Computed values

Na5RbS6 [No. 38] was studied in WC, where its unit-cell volume equals 587.3 Å³ and its number of formula units Z equals 2. Within r2SCAN, V3Al2Na3O12 [No. 230] is found to have a unit cell volume of 1770 Å³ and a number of formula units Z of 8.